At the PET-OMat-S (machine-learned potential) level, Ag3Al2GaSe6 [P31m] shows a volume of the conventional unit cell of 267.1 Å³ and a number of atoms in the cell of 12.
According to r2SCAN, CdSnTeO6 [P312, no. 149] has a volume of the conventional unit cell (9 atoms) of 116.3 Å³.
At the SOGGA level, AgCuO2 [C2/m, no. 12] shows a volume of the conventional unit cell of 92.11 Å³ and a number of atoms in the cell of 8.
At the PET-MAD-S 1.6+D3(BJ) (machine-learned potential) level, KCl2F [P4/mmm] shows a volume of the conventional unit cell (4 atoms) of 95.71 Å³.
According to r2SCAN, HgMg3S2Te2 [P3m1, no. 156] has a volume of the conventional unit cell of 227.3 Å³ and a number of atoms in the cell of 8.
According to r2SCAN, Fe2RuRh [Fm-3m, no. 225] has a volume of the conventional unit cell (Z = 4) of 214.6 Å³.
At the PET-OMAD-S (machine-learned potential) level, SnSi5 [P2/m] shows a volume of the conventional unit cell (Z = 2) of 264.1 Å³.
At the r2SCAN+SOC level, LaIrSn3 [I4mm, no. 107] shows a volume of the conventional unit cell (Z = 2) of 252.5 Å³.
At the r2SCAN level, Sr2Zn2Al [Immm, no. 71] shows a volume of the conventional unit cell (Z = 2) of 264.6 Å³ and a volume per atom of 26.46 Å³.
At the r2SCAN+U level, La23GdCu7MnO48 [Cm, no. 8] shows a volume of the conventional unit cell (Z = 2) of 2374 Å³ and a volume per atom of 14.84 Å³.
At the PET-OMat-S (machine-learned potential) level, TiTa3B4 [Pmm2, no. 25] shows a volume of the conventional unit cell of 89.38 Å³, a number of atoms in the cell of 8 and a volume per atom of 11.17 Å³.
According to r2SCAN, jeppeite (K2Ti6O13) has a volume of the conventional unit cell (42 atoms) of 533.0 Å³.